Computed values

Calculations on YbMnO3 [Pnma] with hybrid DFT (HSE06) yield a magnetic moment of 5.0 μB per formula unit.
With DFT (LDA), we obtain for Ca1 O4 Sr1 V1 [I4mm] (remark: other calculations of this phase find no net moment) a magnetic moment of 0.79 μB per formula unit.
Calculations on B3 Be1 Hf1 Ni1 [Amm2] with DFT (r2SCAN) yield a magnetic moment of 0.00 μB per formula unit.
Calculations on Cr1 O2 Pd1 [R3̄m] with PBE+D3 (remark: in its own antiferromagnetic order) yield a magnetic moment of 0.00 μB per formula unit.
With r²SCAN+U+rVV10, we obtain for TlAg2MoCl8 [P-1] a magnetic moment of 0.00 μB per formula unit.
With DFT (r2SCAN), we obtain for Li1 Po3 Sr1 [Cmcm] a magnetic moment of 0.00 μB per formula unit.
Calculations on Co2 Fe1 Pd1 [C2/m] with DFT (PBEsol) (remark: another spin order may be lower) yield a magnetic moment of 6.56 μB per formula unit.
Calculations on As1 Ba1 Cr1 [P4/nmm] with DFT (r2SCAN) yield a magnetic moment of 0.00 μB per formula unit.
With r²SCAN+rVV10, we obtain for Ga1 In1 S1 [P3̄m1] a magnetic moment of 0.00 μB per formula unit.
Calculations on Cu2 Na2 O6 Te1 [C2/m] with DFT (PBEsol) yield a magnetic moment of 0.00 μB per formula unit.
With DFT (r2SCAN), we obtain for Co2 Cu1 Pt1 Te6 [P3̄1m] a magnetic moment of 0.00 μB per formula unit.
Calculations on CeMg12 [I4/mmm] with DFT (r2SCAN) yield a magnetic moment of 0.00 μB per formula unit.